Crystal & Symmetry & Theory & Remark & Result \\
\hline
MgLi$_3$ & Pm-3m & DFT (PBEsol) & - & volume of the conventional unit cell (4 atoms) 79.62 Å³ \\
Ru2Si & Pnma & r2SCAN meta-GGA & - & volume of the conventional unit cell (12 atoms) 155.9 Å³; volume per atom 12.99 Å³ \\
ZrSi$_3$C$_4$ & P3m1 & PET-OMAD-S (machine-learned potential) & - & volume of the conventional unit cell 187.3 Å³; number of formula units Z 2; volume per atom 11.71 Å³ \\
ordered Sn$_{0.125}$Si$_{0.875}$C & P3m1 & r²SCAN+D3(BJ) & - & volume of the conventional unit cell 174.3 Å³; number of atoms in the cell 16 \\
3R-tantalum disulphide & R3m & r²SCAN+rVV10 & - & volume of the conventional unit cell (hexagonal axes, Z = 3) 176.8 Å³; volume per atom 19.64 Å³ \\
Lu$_2$SSe$_2$ & Immm & r2SCAN meta-GGA & - & volume of the conventional unit cell 260.2 Å³; number of atoms in the cell 10; volume per atom 26.02 Å³ \\
HgZn$_2$Te$_2$S & Cmc2$_1$ & r²SCAN+rVV10 & - & volume of the conventional unit cell 646.8 Å³; number of formula units Z 4; volume per atom 26.95 Å³ \\
Ba2Sn3Ge3 & P-6m2 & r2SCAN meta-GGA & - & volume of the conventional unit cell (8 atoms) 238.3 Å³ \\
LiTlSnBr$_6$ & P-31c & r²SCAN+rVV10 & - & volume of the conventional unit cell 581.8 Å³; number of formula units Z 2; volume per atom 32.32 Å³ \\
Mg$_{20}$Sb$_{13}$ & C2/m & r²SCAN+rVV10 & - & volume of the conventional unit cell 3791 Å³; number of formula units Z 4 \\
Tl$_4$SrCl$_6$ & R-3c & r²SCAN+rVV10 & - & volume of the conventional unit cell (hexagonal axes) 2031 Å³; number of atoms in the cell 66; volume per atom 30.77 Å³ \\
CuCdAlS3 & Cm & HSE06 hybrid DFT & - & volume of the conventional unit cell (Z = 2) 249.0 Å³; volume per atom 20.75 Å³ \\
TaOI$_2$ & C2/m & r²SCAN+rVV10 & - & volume of the conventional unit cell (Z = 4) 429.6 Å³; volume per atom 26.85 Å³ \\
GdMo$_2$SiC & Cmcm & r2SCAN meta-GGA & - & volume of the conventional unit cell 326.2 Å³; number of formula units Z 4 \\
SrInGaO$_4$ & Imma & r2SCAN meta-GGA & - & volume of the conventional unit cell 388.3 Å³; number of atoms in the cell 28 \\
ordered Y$_2$Si$_{0.75}$Ge$_{1.25}$O$_7$ & P1 & DFT (PBEsol) & - & volume of the conventional unit cell (44 atoms) 556.5 Å³; volume per atom 12.65 Å³ \\
TlNb$_6$Te$_8$ & P-3 & r²SCAN+rVV10 & - & volume of the conventional unit cell (15 atoms) 367.3 Å³ \\
BAlPSb & R3m & DFT (PBEsol) & - & volume of the conventional unit cell (hexagonal axes) 231.7 Å³; number of formula units Z 3 \\
Ti$_2$RhAl$_2$ & R3m & DFT (PBEsol) & - & volume of the conventional unit cell (hexagonal axes) 234.1 Å³; number of formula units Z 3 \\
HoMoB$_4$ & Pbam & r²SCAN+rVV10 & - & volume of the conventional unit cell 250.1 Å³; number of formula units Z 4 \\
MnPt$_9$Sb$_2$ & P4/mmm & r2SCAN meta-GGA & - & volume of the conventional unit cell 193.2 Å³; number of atoms in the cell 12 \\
Ag$_6$SnSb & Pmm2 & PET-MAD-S 1.6 (machine-learned potential) & - & volume of the conventional unit cell 153.4 Å³; number of formula units Z 1; volume per atom 19.18 Å³ \\
Sr$_2$NiCuAs$_2$ & P-6m2 & HSE06 hybrid DFT & - & volume of the conventional unit cell 132.2 Å³; number of atoms in the cell 6 \\
CuTeSeBr & P2$_1$/c & r²SCAN+rVV10 & - & volume of the conventional unit cell 429.8 Å³; number of atoms in the cell 16; volume per atom 26.86 Å³ \\
HfTaNb$_2$C$_4$ & Cmmm & r2SCAN meta-GGA & - & volume of the conventional unit cell (16 atoms) 183.7 Å³ \\
Ba5SrO2S4 & C2/m & SevenNet-0 (machine-learned potential) & - & volume of the conventional unit cell (24 atoms) 683.0 Å³ \\
ordered Sn$_{0.25}$Ge$_{0.25}$Si$_{0.5}$O$_2$ & Cmm2 & DFT (PBEsol) & - & volume of the conventional unit cell 221.9 Å³; number of atoms in the cell 24 \\
BaCaRuAlO$_6$ & F-43m & r2SCAN meta-GGA & not the ground state & volume of the conventional unit cell 465.1 Å³; number of atoms in the cell 40 \\
MgNi$_2$IrO$_6$ & R3 & r²SCAN+U & - & volume of the conventional unit cell (hexagonal axes) 305.4 Å³; number of formula units Z 3 \\
MgCdSe2 & P3m1 & PET-OMat-S+D3(BJ) (machine-learned potential) & - & volume of the conventional unit cell (4 atoms) 109.0 Å³ \\
Ba3GaN3 & P63/m & r2SCAN meta-GGA & - & volume of the conventional unit cell 320.6 Å³; number of atoms in the cell 14 \\
LaCeH$_6$ & R-3m & MACE-MPA-0 (machine-learned potential) & - & volume of the conventional unit cell (hexagonal axes, Z = 3) 247.7 Å³ \\